First-principles data

crystal  space group  functional  result
In2Zn2Pd4Ba3  P-3m1  r2SCAN  unit-cell volume (Z = 1) 294.7 Å³; volume per atom 26.79 Å³
GaInSc2N4  P4mm  r2SCAN  unit-cell volume (8 atoms) 90.91 Å³; volume per atom 11.36 Å³
Sn4MoHf  I4/mcm  r2SCAN  unit-cell volume (24 atoms) 543.8 Å³
TiW3  Cmmm  MACE-MPA-0 (machine-learned potential)  unit-cell volume (Z = 2) 128.8 Å³